{"formula": "rhombohedral intermetallic Ag₂Ga₆Al", "sg": "R3", "xc": "DFT (r2SCAN)", "average net Bader charge per Ag atom [e]": -0.48, "average net Bader charge per Ga atom [e]": 0.01, "average net Bader charge per Al atom [e]": 0.88}
{"formula": "monoclinic AgBO₁₄S₄", "sg": "P2₁/c", "xc": "DFT (r2SCAN)", "hull distance [meV atom⁻¹]": 0.0, "cohesive energy (E_coh) [eV atom⁻¹]": 4.36, "ρ [g/cm³]": 2.69}